At the DFT-PBEsol level, HfAuGa (space group #216) shows a lowest ω_opt(Γ) (< 0 if imaginary) of 157.0 cm-1, a direction-averaged CLTE at 300 K of 7.836 ×10⁻⁶ K⁻¹, a heat-capacity-weighted average of the mode Grüneisen parameters at 300 K of 1.611, an isobaric heat capacity at 300 K of 72.69 J/(mol K), a S_298.15 of 112.23 J/(mol K) and a birefringence n∥ − n⊥ relative to the optic axis of 0.000.
At the DFT-r2SCAN level, LaYGe3 (space group #63) shows a hull distance of 43 meV atom⁻¹, a crystal binding energy relative to isolated atoms of 4.76 eV/atom, a DOS at EF of 0.60 per eV per atom, a bare electronic specific heat coefficient γ of 7.15 mJ/(mol K²) and a density of 6.27 g/cm3.
According to DFT-r2SCAN, Sc5Au2Sb (space group #140) has a hull distance of 30 meV atom⁻¹, a crystal binding energy relative to isolated atoms of 4.49 eV/atom, a DOS at EF of 0.89 per eV per atom, a bare electronic specific heat coefficient γ of 16.88 mJ/(mol K²), a density of 7.03 g/cm3 and a ΔHf (incl. SOC) of -0.826 eV/atom.
At the PBEsol+DMFT level, TaIrRhAl (space group #160) shows an electronic heat capacity coefficient of 6.104 mJ/(mol K²).
According to PBEsol+DMFT, a (110)-oriented HfCoNiGa surface (space group #216) (8.5 Å thick) has an electronic heat capacity coefficient of 11.632 mJ/(mol K²).
According to DFT-r2SCAN, PdS (palladium monosulfide) (space group #131) has a hull distance of 8 meV atom⁻¹, a crystal binding energy relative to isolated atoms of 3.99 eV/atom, a DOS at EF of 0.06 per eV per atom, a bare electronic specific heat coefficient γ of 0.30 mJ/(mol K²) and a density of 6.10 g/cm3. When PdS (P42/m) is measured, the cohesive energy is 3.8 eV per atom and the density is 6.7 g/cm³ (300 K).
According to DFT-r2SCAN, Ca2MgNi4Sb3 (space group #115) has a hull distance of 52 meV atom⁻¹, a crystal binding energy relative to isolated atoms of 3.75 eV/atom, a DOS at EF of 0.51 per eV per atom, a bare electronic specific heat coefficient γ of 12.0 mJ/(mol K²), a density of 6.12 g/cm3 and a ΔHf (incl. SOC) of -0.532 eV/atom.
At the PET-MAD, harmonic, at constant volume, on a structure that the potential relaxed and DFT didn't level, AlSnN (space group P3m1) shows a harmonic vibrational heat capacity at T = 298 K using a machine-learning force field (MLFF) of 55.5 J/(mol K).
At the DFT-r2SCAN level, Np2TcIr3P4 (space group #115) shows a hull distance of 0.0 meV atom⁻¹, a crystal binding energy relative to isolated atoms of 6.03 eV/atom, a DOS at EF of 0.35 per eV per atom, a bare electronic specific heat coefficient γ of 8.3 mJ/(mol K²), a density of 12.86 g/cm3 and a ΔHf (incl. SOC) of -1.006 eV/atom.
At the DFT-r2SCAN level, Mo5As4 (space group I4/m) shows an isochoric molar heat capacity at 50 K of 39.6 J/(mol K), an isochoric molar heat capacity at 100 K of 121.5 J/(mol K), an isochoric molar heat capacity at 200 K of 188.1 J/(mol K), an isochoric molar heat capacity at 298 K of 207.0 J/(mol K), an isochoric molar heat capacity at 600 K of 219.6 J/(mol K) and an isochoric molar heat capacity at 1000 K of 223.2 J/(mol K).
At the PBEsol+DMFT level, Sc4Nb4SnGe3 (space group #107) shows an electronic heat capacity coefficient of 35.34 mJ/(mol K²).
According to PBEsol+DMFT, TiZr5C6 (space group #12) has an electronic heat capacity coefficient of 3.89 mJ/(mol K²).
At the DFT-r2SCAN level, Y3Zn3In2 (space group #63) shows a hull distance of 56 meV atom⁻¹, a crystal binding energy relative to isolated atoms of 3.19 eV/atom, a DOS at EF of 0.61 per eV per atom, a bare electronic specific heat coefficient γ of 11.52 mJ/(mol K²) and a density of 6.30 g/cm3.
According to DFT-r2SCAN, Sc2NiP (space group #11) has a hull distance of 37 meV atom⁻¹, a crystal binding energy relative to isolated atoms of 5.08 eV/atom, a DOS at EF of 0.24 per eV per atom, a bare electronic specific heat coefficient γ of 2.28 mJ/(mol K²) and a density of 4.44 g/cm3.
At the PBEsol+DMFT level, a (110) film of HfIrSn (about 9 Å thick, with Co for the outermost Ir) shows an electronic heat capacity coefficient of 4.077 mJ/(mol K²).
According to PBEsol+DMFT, a (110)-oriented RhPt2Ni2Al5 surface (space group #123) (4.2 Å thick) has an electronic heat capacity coefficient of 13.01 mJ/(mol K²).